- Lu2GeO5 in Pnma: r2SCAN average phonon frequency of the Lu atoms 135 cm-1, average phonon frequency of the Ge atoms 300 cm-1, average phonon frequency of the O atoms 458 cm-1
- ZnGaAsS in R3m, vacant S site, at the allowed chemical potentials that minimize its formation energy: r²SCAN with HSE06 band edges (remark: further charges may be stable) defect formation energy at the valence band maximum (q = -4) 9.36 eV
- Tb2SiCl2 in P-3m1, vacant Si site, at the allowed chemical potentials that minimize its formation energy: r²SCAN+rVV10 with HSE06 band edges (remark: further charges may be stable) defect formation energy at the valence band maximum (q = +4) 1.21 eV, defect formation energy at the valence band maximum (q = +3) 0.47 eV, defect formation energy at the valence band maximum (q = +2) 0.35 eV, defect formation energy at the valence band maximum (q = +1) 0.51 eV, defect formation energy at the valence band maximum (q = 0) 0.69 eV
- Sc substituting for Ni at the NiSi(010)/Si(001) interface, 1.69×10¹⁴/cm²: r2SCAN (remark: another sort of site lies lower; a lone dopant may differ; an idealized interface; this method failed its lab check) electron barrier height 0.37 eV, ΦBp 0.41 eV
- β-Cs2SO4, F-on-O substitution, 4c site (0.44, 0.25, 0.59), most favorable growth conditions for this defect: r²SCAN with HSE06 band edges defect formation energy at the valence band maximum (q = +1) -2.01 eV, defect formation energy at the valence band maximum (q = 0) 0.98 eV, defect formation energy at the valence band maximum (q = -1) 4.91 eV
- Mg2Al2O5 in P6_3/mmc: SCAN effective mass of electrons 0.36 m0
- Y5Ru4Ga in P4/mmm: WC calculated band gap 0.00 eV
- C2H8Br3CuNO in P-1: r²SCAN+rVV10 B/G ratio 2.38, longitudinal sound velocity vL 2.97 km s⁻¹, transverse elastic wave velocity vt 1.54 km s⁻¹, Debye sound velocity vD 1.73 km s⁻¹, Debye temperature TD 221 K, minimal lattice thermal conductivity (k_min) 0.62 W m-1 K-1